crystal; symmetry; theory; largest spin moment on one atom [μB]
Ti2V3S4Se6; P3m1; HSE06; 1.666